First-principles data

Al2RhIr in P4/mmm; revTPSS; cell volume (Z = 1): 53.08 Å³
Cu2Pd5Ti in I4/mmm; EAM (force field); cell volume: 233.6 Å³; number of formula units Z: 2; volume per atom: 14.60 Å³
CoCu2Pt2Pd4 in Imm2; EAM (force field); cell volume (18 atoms): 244.8 Å³; volume per atom: 13.60 Å³
AlCu2AgTe4 in I-42m; r2SCAN+rVV10; cell volume (Z = 2): 435.8 Å³
Zn4Ag2Cu in P1; r²SCAN; cell volume: 204.1 Å³; number of atoms in the cell: 14
Na4CuNCl2 in Immm; PBEsol; cell volume: 345.4 Å³; number of atoms in the cell: 16
RbZn4P3 in P4/mmm; HSE06; cell volume: 169.0 Å³; number of formula units Z: 1; volume per atom: 21.12 Å³
Al2MoNb4Ta in P-4m2; r2SCAN+rVV10; cell volume: 135.0 Å³; number of formula units Z: 1; volume per atom: 16.87 Å³
NbScO4 in P-4m2; PBE; cell volume: 64.62 Å³; number of atoms in the cell: 6; volume per atom: 10.77 Å³
vacancy-ordered double perovskite SnRb2Br6; PBEsol+D3; cell volume (36 atoms): 1191 Å³
ordered Si0.5Ge0.5 in I-4m2; MACE-MPA-0 (machine-learned potential); cell volume: 260.5 Å³; number of atoms in the cell: 12
chalcopyrite CdSiP2; r²SCAN; cell volume (Z = 4): 339.7 Å³
ordered Zr0.75Ti0.25N in R-3m; PBEsol; cell volume (hexagonal axes): 268.5 Å³; number of atoms in the cell: 24; volume per atom: 11.19 Å³
Ba2SrI6 in I4/mmm; r2SCAN+rVV10; cell volume (Z = 2): 814.1 Å³
BeCd2O3 in Imm2; PBEsol; cell volume (Z = 2): 146.7 Å³
Cd5Se4Te in Imm2; PBEsol; cell volume: 586.8 Å³; number of formula units Z: 2